- brucite (MgH2O2), +1% uniaxial strain along [11-20]: PET-OMat-S+D3(BJ) (machine-learned potential) energy relative to the unstrained cell 0.342 meV/atom, uniaxial stress, positive in tension 1.433 GPa
- antiperovskite Na3OCl, +1.5% biaxial strain in the (001) plane, other dimensions held: PET-MAD-S 1.6 (machine-learned potential) energy relative to the unstrained cell 2.206 meV/atom, mean in-plane stress, positive in tension 1.282 GPa
- Au, -1% biaxial strain in the (001) plane: PET-OMat-S (machine-learned potential) energy relative to the unstrained cell 0.249 meV/atom, mean in-plane stress, positive in tension -0.237 GPa
- InGa2Al3As6 in Pm, +1.5% shear strain between [010] and [001]: PET-MAD-S 1.6+D3(BJ) (machine-learned potential) energy relative to the unstrained cell 0.582 meV/atom, shear stress 0.516 GPa
- w-BN in P63mc, +1% biaxial strain in the (10-10) plane: PBEsol energy relative to the unstrained cell 3.546 meV/atom, mean in-plane stress, positive in tension 9.974 GPa
- rock-salt PbSe in Fm-3m, +2.25% biaxial strain in the (001) plane, other dimensions held: WC energy relative to the unstrained cell 12.06 meV/atom, mean in-plane stress, positive in tension 2.943 GPa
- ZnO in F-43m, +3% biaxial strain in the (111) plane: PBEsol energy relative to the unstrained cell 15.52 meV/atom, mean in-plane stress, positive in tension 7.080 GPa
- SrMg2Sb2 in P-3m1, -2% biaxial strain in the (0001) plane: r2SCAN energy relative to the unstrained cell 7.817 meV/atom, mean in-plane stress, positive in tension -2.091 GPa